Calculated properties

crystal, space group, system, functional, remark, result, expt.
monoclinic La5V2O12, #5, -, "r2SCAN+DMFT at 600 K, paramagnetic", -, largest instantaneous local moment along one axis by DMFT 1.57 μB; paramagnet's largest lasting local moment along one axis by DMFT 0.97 μB, -
trigonal ordered Mg0.5Hg0.5Te, #156, -, r2SCAN+rVV10, -, formation energy -0.6 eV/atom, -
tetragonal In2AlAs3, #119, -, r2SCAN + spin-orbit coupling, "The undoped crystal's own electrons and holes change the coefficient by 10 μV/K or more up to 10¹⁸ per cm³ at 900 K, and the second set's often at heavier doping and lower temperature too. Those values hang on the gap, and on giving electrons and holes the same relaxation time. r2SCAN usually makes a gap too narrow. HSE06 gives these bands a gap of 1.03 eV", undoped Seebeck coefficient (600 K) -483 μV/K; undoped Seebeck coefficient (900 K) -315 μV/K, -
orthorhombic DyIr2B2, #70, -, r²SCAN, -, states at Fermi level with spin-orbit coupling 0.40 per eV per atom, -
ScAu6Zn8, R-3, -, r²SCAN, -, states at the Fermi level 0.30 per eV per atom, -
(100)-oriented cubic ordered GaSb0.75As0.25 surface, #215, "top layer half a plane of SbAs, then 2 Ga", r2SCAN+rVV10, -, surface energy 0.9 J/m2, -
cubic NaBr(100) grown on tetragonal PrOCl(001), -, -, r2SCAN+rVV10, -, work of separation 0.491 J/m²; shortest distance across 2.68 Å; interface dipole -0.653 eV, -
AgF3, P6122, -, r²SCAN, -, shear modulus 14 GPa; Young's modulus 38 GPa, -
hexagonal CaBi, #194, -, r²SCAN, -, calculated band gap 0.0 eV, -
AgAlTe2, I-42d, "N on Te's site, in the growth that favours it most", r2SCAN+rVV10 with HSE06 band edges, -, formation energy with Fermi level at valence band top (charge 0) 3.50 eV; formation energy with Fermi level at valence band top (charge -1) 3.57 eV, -
K2CuIrH6, P-3m1, -0.5% biaxial strain in the (0001) plane, PBEsol+SOC, without LO-TO splitting, highest zone-center phonon 1943 cm-1, -
tetragonal YHfRh2, #123, -, r²SCAN, -, volume 18 Å³/atom, -
(010)-oriented orthorhombic MgTe2 surface, #58, t_film = 10.6 Å, HSE, -, mean distance to the nearest neighbour 2.788 Å; distance between the film's outermost nuclei 8.916 Å; shortest distance between two atoms 2.732 Å, -
Mg2ZrIn4Sn, I4/mmm, -, r²SCAN, -, field gradient Vzz (Mg) -1.22 ×10²¹ V/m²; field gradient's asymmetry (Mg) 0.30; quadrupole coupling size (Mg) 5.87 MHz; highest NQR line (Mg) 1.73 MHz; field gradient Vzz (Zr) 0.92 ×10²¹ V/m²; field gradient's asymmetry (Zr) 0.00, -
monoclinic Ga2O3, -, "Cl_{i} defect, in the growth environment that most promotes this defect", r2SCAN with HSE06 band edges, -, formation energy with Fermi level in mid gap 5.20 eV, -
tetragonal Li3CuO3, #136, -, r²SCAN, -, energy above hull 0.0 meV/atom; cohesive energy 4.08 eV/atom; density 3.29 g/cm³, "density = 3.17 g/cm³ (Li3AuO3 type, powder)"
V4GaSiC2, P-6m2, -, r²SCAN, -, density 5.887 g/cm³; mean distance to the nearest neighbour 2.164 Å; lattice constant a 2.932 Å; lattice constant c 12.34 Å; mean distance from the Si site to its 12 nearest neighbours 2.733 Å, -
Sr10(PO4)6S, P-3, -, r²SCAN, -, mean phonon frequency (Sr) 135 cm-1; mean phonon frequency (P) 640 cm-1; mean phonon frequency (O) 481 cm-1; mean phonon frequency (S) 208 cm-1, -
Ta3S2, Aem2, at 300 K, r²SCAN, "metallic, and in good metals electrons carry most of the heat; the lattice part leaves out scattering by electrons, so may be too high", lattice thermal conductivity (a) 13 W/(m K); lattice thermal conductivity (b) 7.6 W/(m K); lattice thermal conductivity (c) 19 W/(m K), -
tetragonal Ta2Ag9Ni, #123, -, GGA-PBEsol, -, formation energy 0.5 eV/atom, -
monoclinic CaAsP, #6, -, r²SCAN, -, elastic constant (C44) 43.8 GPa; elastic constant (C55) 27.7 GPa; elastic constant (C66) 43.6 GPa; elastic constant (C15) -8.0 GPa; elastic constant (C25) 4.4 GPa; elastic constant (C35) -4.6 GPa, -
Li3SbO4, P2/c, -, r²SCAN, -, elastic constant (C46) -25.7 GPa, -
tetragonal SrBiMn2O6, #107, -, r²SCAN, -, largest atomic moment 2.95 μB; magnetisation 0.70 T; size of the spin polarisation at Fermi level 100 %; lead of parallel spins over the best other order 38 meV per magnetic atom, -
hexagonal Rh2Al5, #194, temperature: 300 K, r²SCAN, -, cubic forces at classical thermal displacements percent of harmonic 15; four phonon percent of heat carrying phonons scattering 5; tunnelling percent of conductivity 6, -
monoclinic BiP, #12, -, r2SCAN+rVV10, -, reflectance (450 nm) 50 %; reflectance (550 nm) 53 %; reflectance (633 nm) 55 %; reflectance (650 nm) 55 %, -
cubic HoNiSb, #216, electrons, r2SCAN + spin-orbit coupling, "The undoped crystal's own electrons and holes change the coefficient by 10 μV/K or more up to 10¹⁹ per cm³ at 600 K and up to 10²⁰ at 900 K, and the second set's often at heavier doping and lower temperature too. Those values, of which some even have their sign reversed, hang on the gap, and on giving electrons and holes the same relaxation time. In the DFT code and without spin-orbit coupling, HSE06 gives these bands a gap of 0.44 eV", Seebeck coefficient at 900 K (doping 1e+18 per cm³) 19 μV/K; Seebeck coefficient at 900 K (doping 1e+19 per cm³) -62 μV/K; Seebeck coefficient at 900 K (doping 1e+20 per cm³) -295 μV/K; Seebeck coefficient at 900 K (doping 1e+21 per cm³) -147 μV/K, -
tetragonal GaAl2N3, #129, -2.4% (110) biaxial strain, r²SCAN, without LO-TO splitting, highest zone-center phonon 880 cm-1, -
face-centered cubic Sm, -, -, r²SCAN, -, nearest neighbours (Sm–Sm) 3.63 Å, -
(101)-oriented tetragonal PtIn4 surface, #125, t_film = 8.5 Å, WC, -, density of states within about 0.2 eV of the Fermi level 0.501 states/eV per atom, -
tetragonal ordered BeMgS0.5Te1.5, #115, -, GGA-PBEsol, -, volume 25 Å³/atom, -
monoclinic Sr2CaTaO6, #12, -, r²SCAN, -, states at the Fermi level 0.61 per eV per atom, -
CaWMnP2, I-4m2, -, MS-PBEl, -, density of states within about 0.2 eV of the Fermi level 0.520 states/eV per atom; spin polarisation near the Fermi level 1.76 %; largest spin moment on one atom 2.650 μB, -